First-principles data

SrNi<sub>3</sub>Cu<sub>9</sub> (space group #12) was studied in DFT-r2SCAN, where its energy above hull equals 53 meV/atom, its cohesive energy equals 3.90 eV/atom, its states at Fermi level equals 0.42 per eV per atom, its unenhanced Sommerfeld coefficient equals 12.7 mJ/(mol K²) and its density equals 8.20 g/cm³.
Ag<sub>2</sub>HgSnSe<sub>2</sub>S<sub>2</sub> (space group #42) was studied in r2SCAN+rVV10, where its isochoric heat capacity (50 K) equals 89.6 J/(mol K), its isochoric heat capacity (100 K) equals 140.0 J/(mol K), its isochoric heat capacity (200 K) equals 178.4 J/(mol K), its isochoric heat capacity (298 K) equals 189.6 J/(mol K), its isochoric heat capacity (600 K) equals 196.8 J/(mol K) and its isochoric heat capacity (1000 K) equals 198.4 J/(mol K).
Rb<sub>2</sub>O<sub>2</sub> (space group #71) was studied in DFT-r2SCAN, where its vibrational entropy (50 K) equals 20.4 J/(mol K), its vibrational entropy (100 K) equals 54.8 J/(mol K), its vibrational entropy (200 K) equals 106.0 J/(mol K), its vibrational entropy (298 K) equals 140.4 J/(mol K), its vibrational entropy (600 K) equals 206.0 J/(mol K) and its vibrational entropy (1000 K) equals 255.6 J/(mol K).
Within r2SCAN+rVV10, harmonic, tetragonal PbHo5Te4 (space group I4/m) is found to have a top of the phonon spectrum by r2SCAN of 151 cm⁻¹, a vibrational entropy at 298 K by r2SCAN of 460 J/(mol K), a most imaginary phonon (negative, or 0 if there is none) by r2SCAN of 0 cm⁻¹, a root-mean-square displacement of Te along one axis at 0 K by r2SCAN of 0.0371 Å, a mean frequency of Te's vibrations by r2SCAN of 117 cm⁻¹ and a mean force constant of Te by r2SCAN of 113 N/m.
Within DFT-r2SCAN, YAu<sub>3</sub>Ga (space group #62) is found to have an energy above hull of 20 meV/atom, a cohesive energy of 4.08 eV/atom, a states at Fermi level of 0.38 per eV per atom, an unenhanced Sommerfeld coefficient of 4.45 mJ/(mol K²), a density of 12.79 g/cm³ and a formation energy with spin-orbit coupling of -0.649 eV/atom.
V<sub>2</sub>W (space group #139) was studied in PBEsol+DMFT, where its electronic heat capacity coefficient γ equals 10.674 mJ/(mol K²).
Within DFT-r2SCAN, a-W<sub>0.56</sub>Mo<sub>0.05</sub>N<sub>0.39</sub> (remark: a learned potential made the glass) is found to have a states at Fermi level of 0.41 per eV per atom and a bare Sommerfeld coefficient of 1.17 ×10⁻⁴ k_B/K per atom.
Ta<sub>2</sub>MoSi<sub>6</sub> (space group #21) was studied in PBEsol+DMFT, where its electronic heat capacity coefficient γ equals 5.931 mJ/(mol K²).
Sc<sub>2</sub>TiIr<sub>3</sub> (space group #65) was studied in DFT-r2SCAN, where its energy above hull equals 38 meV/atom, its cohesive energy equals 6.71 eV/atom, its states at Fermi level equals 0.58 per eV per atom, its unenhanced Sommerfeld coefficient equals 8.22 mJ/(mol K²), its density equals 12.28 g/cm³ and its formation energy with spin-orbit coupling equals -1.014 eV/atom.
Y8RhGa2 (space group C2/m) was studied in DFT-r2SCAN, where its energy above hull equals 80 meV/atom, its cohesive energy equals 4.41 eV/atom, its states at Fermi level equals 0.70 per eV per atom, its unenhanced Sommerfeld coefficient equals 18.0 mJ/(mol K²) and its density equals 5.36 g/cm³.
Ca6RhTe2 (space group P-62m) was studied in r2SCAN+rVV10, where its energy above hull equals 95 meV/atom, its cohesive energy equals 3.57 eV/atom, its states at Fermi level equals 0.28 per eV per atom, its unenhanced Sommerfeld coefficient equals 5.85 mJ/(mol K²), its density equals 3.73 g/cm³ and its formation energy with spin-orbit coupling equals -0.883 eV/atom.
Within a learned potential, harmonic, at constant volume, without any electrons' part, on a structure that the potential relaxed and DFT didn't, Li<sub>8</sub>BiMg<sub>48</sub>Sc<sub>7</sub>O<sub>64</sub> (space group #139) is found to have a harmonic heat capacity at 298 K by a learned potential of 2368 J/(mol K).
Within r2SCAN+rVV10, amorphous Zn74Ge26 oxide (remark: a learned potential made the glass) is found to have a vibrational entropy at 300 K of 2.68 k_B per atom and a zero-point energy of 64.5 meV/atom.
Within PBEsol+DMFT, ZrNb<sub>2</sub>C<sub>2</sub> (space group #71) is found to have an electronic heat capacity coefficient γ of 3.805 mJ/(mol K²).
Ba2CuZn2 (space group C2/m) was studied in DFT-r2SCAN, where its energy above hull equals 51 meV/atom, its cohesive energy equals 2.30 eV/atom, its states at Fermi level equals 0.72 per eV per atom, its unenhanced Sommerfeld coefficient equals 8.45 mJ/(mol K²) and its density equals 5.18 g/cm³.
Tl<sub>2</sub>MoBr<sub>5</sub>I (space group #107) was studied in PBEsol+DMFT, where its electronic heat capacity coefficient γ equals 107.28 mJ/(mol K²).